Computed values

r2SCAN run on GeS2 (I-42d), (100) face finished: E_surf = 0.53 J m⁻²
r2SCAN run on LaIr5 on InP (110) finished: specific interface energy γ_i = -0.77 J m⁻²
r2SCAN run on AuLaSrSe3 (P2_1/m) finished: r2SCAN gap without SOC = 0.48 eV
r2SCAN run on Zr4GeN2 (Cmcm), (130) face, Ge termination above Zr finished: E_surf = 1.51 J m⁻²
r2SCAN+rVV10 run on MnLaRbS3 (Cmcm) finished: E_hull = 45 meV/atom, cohesive energy = 4.76 eV/atom, mass per unit volume = 3.69 g/cc
r2SCAN run on AgRhSr (Imma) finished: incompressibility = 84 GPa
r2SCAN with spin–orbit coupling run on RbHoSe2 (R-3m), electrons finished: Seebeck coefficient at 600 K and a carrier concentration of 1e+18 cm⁻³ = -620 μV/K, Seebeck coefficient at 600 K and a carrier concentration of 1e+19 cm⁻³ = -423 μV/K, Seebeck coefficient at 600 K and a carrier concentration of 1e+20 cm⁻³ = -231 μV/K, Seebeck coefficient at 600 K and a carrier concentration of 1e+21 cm⁻³ = -81 μV/K
vdW-DF2 run on Sn4Se5Te3 (P3m1) finished: computed band gap = 0.00 eV
r2SCAN run on CdAsP (I2_12_12_1) finished: mass per unit volume = 5.07 g/cc, E_compound − E_competing phases = 30 meV/atom, cohesive energy = 2.59 eV/atom
r2SCAN run on Ga2ZnCuCa (I-4m2) finished: plasma energy = 6.57 eV, RMS Fermi velocity = 8.81 ×10⁵ m/s, ρ_0λ product = 10.4 ×10⁻¹⁶ Ω m², smallest principal plasma frequency = 6.27 eV, largest principal value of ω_p = 7.13 eV, resistivity–mean free path product along the best axis = 10.0 ×10⁻¹⁶ Ω m²
r2SCAN with spin–orbit coupling run on chalcopyrite GaLiTe2, electrons in the conduction band finished: (PF/τ)_max (300 K) = 15 ×10¹⁰ W/(m K² s), (PF/τ)_max (600 K) = 41 ×10¹⁰ W/(m K² s), (PF/τ)_max (900 K) = 58 ×10¹⁰ W/(m K² s)
r2SCAN run on CaBaN4 (C2), -1% biaxial strain in the (001) plane finished: volume = 15.4 Å³/atom
r2SCAN+rVV10 with HSE06 band edges run on P63/mmc Re(0001) on R-3m B6P(10-11) (remark: this method failed a lab check: a barrier's change between two metals on one substrate) finished: Schottky barrier height for electrons = 1.46 eV, Schottky barrier height for holes = 1.75 eV
r2SCAN with HSE06 band edges run on RhSbP (P2_1/c), V(Rh), in the growth that favours it most (remark: further charges may be stable) finished: energy of formation for net charge +1 with the electron chemical potential at the VBM = 3.80 eV, energy of formation for net charge 0 with the electron chemical potential at the VBM = 3.79 eV, energy of formation for net charge -1 with the electron chemical potential at the VBM = 4.16 eV, energy of formation for net charge -3 with the electron chemical potential at the VBM = 5.64 eV
r2SCAN+rVV10 run on C4H7N3O3 (P2_1/c) finished: H–N nearest-neighbor distance = 1.05 Å, C–H nearest-neighbor distance = 1.07 Å, O–N nearest-neighbor distance = 1.24 Å, C–N nearest-neighbor distance = 1.33 Å
r2SCAN run on Al4PtSc (Cmcm) finished: formation enthalpy = -0.71 eV/atom
G0W0@HSE06 run on Ni3HgO4 (P-3m1), start: HSE06 finished: G₀W₀(HSE06) fundamental gap = 1.56 eV, minimum direct quasiparticle gap within a single spin channel (G_0W_0, HSE06 starting point) = 1.62 eV, spin splitting of the conduction band edge (HSE06+G0W0) = 0.00 eV, splitting between majority- and minority-spin valence band edges in HSE06-based G0W0 = 0.00 eV
r2SCAN run on InZnNiZr (F-43m) finished: 5s-projected electron count per In site in the occupied bands = 1.2, occupied In 5s band center relative to the Fermi level = -7.26 eV, 5p-projected electron count per In site in the occupied bands = 2.9, occupied In 5p band center relative to the Fermi level = -3.69 eV
PBE0-1/3 run on Al3InAsSb3 (Cm) finished: computed minimum direct band gap = 2.050 eV
LDA run on PtMn2Cr (P4/mmm) (remark: doubtful) finished: volume = 11.8 Å³/atom
Boltzmann equation in r2SCAN+rVV10 run on hexagonal antiperovskite BiBa3N finished: relative coherence contribution to the lattice thermal conductivity at 300 K (BTE, r2SCAN) = 7.85 %, lattice thermal conductivity anisotropy ratio κ_max/κ_min at 300 K (BTE, r2SCAN) = 3.12, smallest principal value of the lattice thermal conductivity tensor at 300 K from the Boltzmann transport equation with r²SCAN = 0.89 W m-1 K-1, ⟨Γ/ω⟩ (phonon BTE, r2SCAN, 300 K) = 4.23 %, r2SCAN BTE lattice thermal conductivity at 300 K, averaged over x, y and z = 1.52 W m-1 K-1
rev-vdW-DF2 run on InSiTe3 (P-31m), isolated sheet, 2 layers finished: cleavage energy E_cl = 0.30 J m⁻²
HSE06 run on Fe2LaRaO5 (P4/mmm) finished: volume = 13.7 Å³/atom
r2SCAN run on Fe3Tl2S4 (Ibam) finished: shear modulus = 17.7 GPa, elastic modulus = 46.6 GPa, negative ratio of transverse to axial strain = 0.31, mass per unit volume = 6.02 g/cc, bulk modulus = 41.8 GPa, universal elastic anisotropy (A_U) = 0.12; vs experimental value: density 6.15 g/cm³ (Cs2Mn3S4 type, X-ray density, X-ray diffraction)